Simulation summary

According to r2SCAN, Rb2Cs4SbP (P-6m2) (on the lattice of Cs4K2SbP) has a second-order elastic constant C33 of 21.72 GPa, a second-order elastic constant C44 of 4.71 GPa, a Voigt-Reuss-Hill Poisson ratio ν_VRH of 0.319, a longitudinal wave speed c_L in a polycrystal of 2.362 km s⁻¹, a polycrystalline transverse sound velocity of 1.217 km s⁻¹ and an elastic-constant Debye temperature T_D of 112.7 K.

According to r2SCAN, PtFePbO6 (P-3) has a total magnetic moment per atom of 0.00 μB/atom.

According to r2SCAN with HSE06 band edges, interstitial Ga in Ga2GeO5 (Cmcm) (in the growth that favours it most) (remark: further charges may be stable) has a formation energy (charge +3, Fermi level at VBM) of -7.15 eV.

According to r2SCAN+rVV10, Pb5SeS4 (I4/mmm) has an energy above the convex hull of 6 meV atom⁻¹, a cohesive energy of 3.72 eV atom⁻¹, a calculated density of 7.71 g/cm³ and a ΔH_f (incl. SOC) of -0.549 eV atom⁻¹.